Simulation summary

With GGA-PBEsol, we obtain for Ca2 Si1 in Fm-3m (remark: without LO-TO splitting) a highest-frequency Γ mode without LO–TO splitting of 222 cm-1. With r²SCAN, we obtain for Ac1 F6 Li2 Rb1 in P4/mmm (remark: without LO-TO splitting) a highest-frequency Γ mode without LO–TO splitting of 509 cm-1.